tetragonal Pd2Ta5 [I4/mmm, no. 139] / PBEsol+DMFT / Sommerfeld parameter γ 13.468 mJ/(mol K²)
rhombohedral PbSnTe2 [R-3m, no. 166] / r²SCAN+rVV10 / vibrational contribution to the entropy at 50 K 51.2 J/(mol K) / vibrational contribution to the entropy at 100 K 107.6 J/(mol K) / vibrational contribution to the entropy at 200 K 172.8 J/(mol K) / vibrational contribution to the entropy at 298 K 212.0 J/(mol K) / vibrational contribution to the entropy at 600 K 281.6 J/(mol K) / vibrational contribution to the entropy at 1000 K 332.4 J/(mol K)
trigonal Ag3Co2Ni [P3m1, no. 156], -1% biaxial strain in the (0001) plane / PBEsol+DMFT / Sommerfeld parameter γ 82.62 mJ/(mol K²)
orthorhombic HfNTi2 [Cmmm, no. 65] / r²SCAN, harmonic / upper edge divided by lower edge of the lowest-frequency gap in the r2SCAN phonon spectrum (set to 1 without a gap) 1.02 / r2SCAN-calculated energy of zero-point motion 55.3 meV/atom / vibrational contribution to the entropy at 298 K using the r²SCAN functional 90.8 J/(mol K)
cubic AuNi2Pb [Fm-3m, no. 225] / PBEsol / frequency of the lowest Γ-point optical mode (negative values denote imaginary frequencies) 116.6 cm⁻¹ / mean coefficient of linear thermal expansion at T = 300 K 18.38 10⁻⁶/K / Grüneisen constant γ at 300 K 3.029 / isobaric heat capacity at 300 K 103.72 J/(mol K) / third-law entropy at 298.15 K 177.08 J/(mol K)
tetragonal CoRu4V5 [P4/mmm, no. 123], -0.75% biaxial strain in the (001) plane / PBEsol+DMFT / Sommerfeld parameter γ 74.18 mJ/(mol K²)
Sr4MoO6 [R-3c] / harmonic phonons (r²SCAN, with PBEsol+U's Born charges) / vibrational contribution to the entropy at 298 K using the r²SCAN functional 272 J/(mol K) / constant-volume heat capacity at 298 K (r2SCAN, harmonic approximation) 233 J/(mol K) / r2SCAN maximum zone-center phonon frequency without the nonanalytic correction 600 cm⁻¹ / largest imaginary phonon frequency (r2SCAN, given as negative, 0 if none) 0 cm⁻¹ / lowest Γ-point optical phonon frequency (r2SCAN, negative if imaginary) 79 cm⁻¹ / r2SCAN phonon frequency averaged over all modes 268 cm⁻¹
Ca2LaSe3 [Immm] / r²SCAN+rVV10 / energy above the ground-state hull 53 meV/atom / cohesive energy (E_coh) 5.06 eV/atom / electronic DOS g(EF) 0.34 per eV per atom / bare Sommerfeld coefficient 4.74 mJ/(mol K²) / density 4.75 g/cm3
trigonal Ag10GaIn6 [P-31m, no. 162] / r2SCAN / energy above the ground-state hull 88 meV/atom / cohesive energy (E_coh) 2.67 eV/atom / electronic DOS g(EF) 0.27 per eV per atom / bare Sommerfeld coefficient 11.1 mJ/(mol K²) / density 9.06 g/cm3
Sr2LaSnO [P4/mmm] / r²SCAN+rVV10 / energy above the ground-state hull 76 meV/atom / cohesive energy (E_coh) 4.55 eV/atom / electronic DOS g(EF) 0.47 per eV per atom / bare Sommerfeld coefficient 5.50 mJ/(mol K²) / density 5.68 g/cm3 / formation enthalpy with spin-orbit coupling -1.662 eV/atom
tetragonal Cu2PdSn [P4/mmm, no. 123] / r2SCAN / energy above the ground-state hull 103 meV/atom / cohesive energy (E_coh) 3.94 eV/atom / electronic DOS g(EF) 0.35 per eV per atom / bare Sommerfeld coefficient 3.28 mJ/(mol K²) / density 9.95 g/cm3 / formation enthalpy with spin-orbit coupling -0.146 eV/atom
trigonal Cl6Na3Rh [P-31c, no. 163] / r2SCAN / vibrational contribution to the entropy at 50 K 42 J/(mol K) / vibrational contribution to the entropy at 100 K 119 J/(mol K) / vibrational contribution to the entropy at 200 K 250 J/(mol K) / vibrational contribution to the entropy at 298 K 340 J/(mol K) / vibrational contribution to the entropy at 600 K 508 J/(mol K) / vibrational contribution to the entropy at 1000 K 634 J/(mol K)